DFT results

zirconium tantalum niobium nitride (ZrTa2NbN4) (space group P-6m2, No. 187) was studied in SevenNet-l3i5 (machine-learned potential), where its conventional cell volume equals 88.75 Å³ and its number of atoms in the cell equals 8.